Simulation summary

| compound | symmetry | method | remark | result |
|---|---|---|---|---|
| Ni2Ir13 | P-1, #2 | r²SCAN | the magnetic order is undecided | net magnetic moment 1.86 μB/formula unit |
| Bi2MnTiO6 | Pc | r2SCAN+U | - | magnetic moment 0.00 μB/formula unit |
| BSe | R-3m, #166 | r2SCAN+rVV10 | - | magnetic moment per formula unit 0.00 μB |
| Rb2PtCr2Se4 | Fmmm, #69 | r2SCAN+rVV10 | - | total magnetic moment per formula unit 0.00 μB |